Within r2SCAN + spin-orbit coupling, positive charge carriers (holes) in monoclinic Pt3Si (remark: The undoped crystal's own electrons and holes change the coefficient by 10 μV/K or more up to 10²¹ per cm³ at 300 K, up to 10²¹ at 600 K and up to 10²¹ at 900 K, and the second set's often at heavier doping and lower temperature too. Those values hang on the overlap, and on giving electrons and holes the same relaxation time) is found to have a thermoelectric power at 900 K and a carrier density of 1e+18 cm⁻³ of 9 uV/K, a thermoelectric power at 900 K and a carrier density of 1e+19 cm⁻³ of 10 uV/K, a thermoelectric power at 900 K and a carrier density of 1e+20 cm⁻³ of 13 uV/K and a thermoelectric power at 900 K and a carrier density of 1e+21 cm⁻³ of 41 uV/K. Within r2SCAN + spin-orbit coupling, electrons in Mg2(BO3)F in Pnma is found to have a thermoelectric power at 900 K and a carrier density of 1e+18 cm⁻³ of -542 uV/K, a thermoelectric power at 900 K and a carrier density of 1e+19 cm⁻³ of -345 uV/K and a thermoelectric power at 900 K and a carrier density of 1e+20 cm⁻³ of -163 uV/K. Electrons in LaZnSbO in P4/nmm was studied in r2SCAN + spin-orbit coupling (remark: The undoped crystal's own electrons and holes change the coefficient by 10 μV/K or more up to 10¹⁹ per cm³ at 300 K, up to 10¹⁹ at 600 K and up to 10²⁰ at 900 K, and the second set's often at heavier doping and lower temperature too. Those values hang on the gap, and on giving electrons and holes the same relaxation time. r2SCAN can close a real gap. HSE06 gives these bands a gap of 0.36 eV), where its thermoelectric power at 900 K and a carrier density of 1e+18 cm⁻³ equals -35 uV/K, its thermoelectric power at 900 K and a carrier density of 1e+19 cm⁻³ equals -52 uV/K and its thermoelectric power at 900 K and a carrier density of 1e+20 cm⁻³ equals -91 uV/K. Within r2SCAN + spin-orbit coupling, negative charge carriers (e⁻) in MgNaRbP2O7 in Cmc2_1 is found to have a thermoelectric power at 900 K and a carrier density of 1e+18 cm⁻³ of -563 uV/K, a thermoelectric power at 900 K and a carrier density of 1e+19 cm⁻³ of -366 uV/K and a thermoelectric power at 900 K and a carrier density of 1e+20 cm⁻³ of -180 uV/K. Positive charge carriers (holes) in scandium tellurate in P321 was studied in r2SCAN + spin-orbit coupling (remark: The holes are so heavy that they may hop rather than move in bands, which the calculation assumes), where its thermoelectric power at 900 K and a carrier density of 1e+18 cm⁻³ equals 875 uV/K, its thermoelectric power at 900 K and a carrier density of 1e+19 cm⁻³ equals 677 uV/K, its thermoelectric power at 900 K and a carrier density of 1e+20 cm⁻³ equals 479 uV/K and its thermoelectric power at 900 K and a carrier density of 1e+21 cm⁻³ equals 282 uV/K. Negative charge carriers (e⁻) in Ba5B4O10F2 in C2/c was studied in r2SCAN + spin-orbit coupling, where its thermoelectric power at 900 K and a carrier density of 1e+18 cm⁻³ equals -676 uV/K, its thermoelectric power at 900 K and a carrier density of 1e+19 cm⁻³ equals -477 uV/K, its thermoelectric power at 900 K and a carrier density of 1e+20 cm⁻³ equals -280 uV/K and its thermoelectric power at 900 K and a carrier density of 1e+21 cm⁻³ equals -89 uV/K. Positive charge carriers (holes) in HfPdBa2O6 in Fm-3m was studied in r2SCAN + spin-orbit coupling (remark: The undoped crystal's own electrons and holes change the coefficient by 10 μV/K or more up to 10¹⁸ per cm³ at 900 K, and the second set's often at heavier doping and lower temperature too. Those values hang on the gap, and on giving electrons and holes the same relaxation time. r2SCAN usually makes a gap too narrow. HSE06 gives these bands a gap of 2.85 eV), where its thermoelectric power at 900 K and a carrier density of 1e+18 cm⁻³ equals 707 uV/K, its thermoelectric power at 900 K and a carrier density of 1e+19 cm⁻³ equals 679 uV/K, its thermoelectric power at 900 K and a carrier density of 1e+20 cm⁻³ equals 482 uV/K and its thermoelectric power at 900 K and a carrier density of 1e+21 cm⁻³ equals 285 uV/K. Negative charge carriers (e⁻) in Sb2Te2Se in R3m was studied in r2SCAN + spin-orbit coupling (remark: The undoped crystal's own electrons and holes change the coefficient by 10 μV/K or more up to 10¹⁸ per cm³ at 300 K, up to 10¹⁹ at 600 K and up to 10²⁰ at 900 K, and the second set's often at heavier doping and lower temperature too. Those values, of which some even have their sign reversed, hang on the gap, and on giving electrons and holes the same relaxation time. r2SCAN usually makes a gap too narrow. HSE06 gives these bands a gap of 0.28 eV), where its thermoelectric power at 900 K and a carrier density of 1e+18 cm⁻³ equals 2 uV/K, its thermoelectric power at 900 K and a carrier density of 1e+19 cm⁻³ equals -70 uV/K, its thermoelectric power at 900 K and a carrier density of 1e+20 cm⁻³ equals -202 uV/K and its thermoelectric power at 900 K and a carrier density of 1e+21 cm⁻³ equals -118 uV/K.